Computed values

Within PBEsol+DMFT, HfS6TiV (space group P3m1) (in the unit cell of HfTiVSe6) is found to have a calculated electronic band gap of 0.0 eV.